{"compound": "TiCoCu", "space_group": "Cmcm", "method": "r2SCAN", "relative change in magnetic moment per unit volumetric strain, (dM/M)/(dV/V)": 3.60, "inverse volume compressibility [GPa]": 158}